Au2S in Pn-3m
functional: r²SCAN
ΔHf: -0.11 eV per atom

MnCuGa in P63/mmc
functional: r²SCAN
CIE L*: 77
CIELAB a*: 1
b* value: 0.00
chroma in the CIE L*a*b* colour space: 1

Rb4NaCe3S8 in R-3m
functional: r²SCAN+rVV10
magnetic moment: 0.06 μ_B/atom

zinc-blende CdS in F-43m, shear strain of +2.25% between the [110] and [001] directions
functional: r²SCAN
calculated band gap: 1.50 eV
measured: unstrained CdS (sphalerite, F-43m): band gap = 2.4 eV